Computed values

BEEF-vdW predicts that BaAl2O(BO3)2 [#155] (compare: mixture) has an energy of formation ΔEf at the BEEF-vdW level of -2.876 eV/atom, a BEEF-vdW ensemble spread in E_form of 0.296 eV/atom, an uncertainty in the energy above the competing-phase mixture of 20 meV per atom and a fraction of the ensemble in which it is lower in energy than the mixture of competing phases of 69 %.